HfAu4Hg in C2/m | BEEF-vdW (remark: doubtful: it relaxed to a cell whose proportions differ from the given one's by over 8%) | unit cell volume 240.3 Å³ | number of atoms in the cell 12 | volume per atom 20.02 Å³
rh-In₂O₃ | PBEsol | unit cell volume (hexagonal axes, 30 atoms) 382.5 Å³ | volume per atom 12.75 Å³
orthorhombic WMo₂Ti₃Ge₂Si in Amm2 | TPSS | unit cell volume (18 atoms) 275.8 Å³
triclinic MnTi₄Hf in P1̄ | r2SCAN | unit cell volume 99.70 Å³ | number of formula units Z 1 | volume per atom 16.62 Å³